Computed values

We ran r2SCAN on rubidium hexafluorophosphate in R-3m, #166 and found that its unit-cell volume (hexagonal axes) is 355.0 Å³, its number of formula units Z is 3 and its volume per atom is 14.79 Å³.
We ran HSE06 on Mo6GaSi in Pm-3, #200 and found that its unit-cell volume is 116.8 Å³ and its number of atoms in the cell is 8.
When Hf3MoN4 in I4/mmm is calculated with PET-OMAD-S (machine-learned potential), the unit-cell volume is 175.9 Å³ and the number of formula units Z is 2.
When WAl in Cmme, #67 is calculated with PBEsol, the unit-cell volume is 124.7 Å³ and the number of atoms in the cell is 8.
When SrCaPt2Ge6 in Amm2, #38 is calculated with r2SCAN, the unit-cell volume is 404.5 Å³ and the number of formula units Z is 2.
When Nb3Mn8Zn in P3m1, #156 is calculated with PBEsol, the unit-cell volume (Z = 1) is 148.7 Å³ and the volume per atom is 12.40 Å³.
We ran r2SCAN on Ge2Sn4Se5Te in P3m1 and found that its unit-cell volume is 328.0 Å³ and its number of atoms in the cell is 12.
When Ba4Se2STe in Pmmm, #47 is calculated with rev-vdW-DF2, the unit-cell volume (8 atoms) is 302.1 Å³.
When Cs2SrSn2Se2S2 in C2/m, #12 is calculated with PBEsol, the unit-cell volume (18 atoms) is 582.8 Å³.
When scandium monotelluride in P6_3/mmc, #194 is calculated with AM05, the unit-cell volume is 197.3 Å³, the number of formula units Z is 4 and the volume per atom is 24.67 Å³.
We ran PET-OMat-S (machine-learned potential) on Zr2SeS in C2/c, #15 and found that its unit-cell volume is 312.6 Å³ and its number of atoms in the cell is 16.
We ran r2SCAN+rVV10 on RbNaSn2F6 in R-3, #148 and found that its unit-cell volume (hexagonal axes) is 573.3 Å³ and its number of atoms in the cell is 30.
When PdAg5Sn2 in P3m1, #156 is calculated with PBEsol, the unit-cell volume (Z = 1) is 147.2 Å³.
When Sn5Si2C in P3m1 is calculated with LAK, the unit-cell volume is 221.4 Å³ and the number of atoms in the cell is 8.
When ZnPd2Ag in Fm-3m, #225 is calculated with LDA, the unit-cell volume is 227.7 Å³ and the number of formula units Z is 4.
When iridium triiodide in C2/m, #12 is calculated with rVV10, the unit-cell volume is 536.8 Å³ and the number of formula units Z is 4.
When Na3NiSbO5 in C2/m, #12 is calculated with r2SCAN, the unit-cell volume (Z = 4) is 447.2 Å³.
When Rb2AsOF5 in I4mm is calculated with AM05, the unit-cell volume is 332.0 Å³, the number of atoms in the cell is 18 and the volume per atom is 18.44 Å³.
We ran PET-OMat-S (machine-learned potential) on NaAg4Cl5 in I4/mmm and found that its unit-cell volume is 443.4 Å³ and its number of formula units Z is 2.
We ran PBEsol on V2Ti2O7 in C2/m, #12 and found that its unit-cell volume (22 atoms) is 261.8 Å³.
We ran MACE-MPA-0 (machine-learned potential) on YScTaNbO8 in P2, #3 and found that its unit-cell volume is 151.6 Å³, its number of formula units Z is 1 and its volume per atom is 12.64 Å³.
When Au5SbS4 in P-1, #2 is calculated with r2SCAN+rVV10, the unit-cell volume is 450.6 Å³ and the number of atoms in the cell is 20.
We ran HSE06 on lanthanum monosilicide in Cmcm, #63 and found that its unit-cell volume (16 atoms) is 408.5 Å³ and its volume per atom is 25.53 Å³.
When CuRu2OI6 in C2/m is calculated with r2SCAN+rVV10, the unit-cell volume is 4637 Å³ and the number of formula units Z is 16.
We ran r2SCAN on hafnium silicon selenide in P4/nmm, #129 and found that its unit-cell volume is 115.7 Å³, its number of atoms in the cell is 6 and its volume per atom is 19.28 Å³.
When NaTlCdTe2 in C2/m, #12 is calculated with PBEsol, the unit-cell volume is 643.4 Å³, the number of formula units Z is 4 and the volume per atom is 32.17 Å³.
When Ga3Al2SbN3As3 in P31m, #157 is calculated with PBEsol, the unit-cell volume is 202.6 Å³ and the number of atoms in the cell is 12.
When InB2Sb3 in P3m1 is calculated with PET-OMat-S (machine-learned potential), the unit-cell volume (12 atoms) is 278.1 Å³.
When Sc3As2Te in C2/m, #12 is calculated with PET-MAD-S 1.6 (machine-learned potential), the unit-cell volume (12 atoms) is 265.5 Å³ and the volume per atom is 22.12 Å³.
We ran r2SCAN+rVV10 on Ba6IrBi2 in P21/c and found that its unit-cell volume (18 atoms) is 811.6 Å³.
We ran r2SCAN+rVV10 on V2Bi in I4/mmm, #139 and found that its unit-cell volume (12 atoms) is 230.8 Å³ and its volume per atom is 19.23 Å³.
When LuSc5N6 in P-3m1, #164 is calculated with LDA, the unit-cell volume is 134.4 Å³ and the number of formula units Z is 1.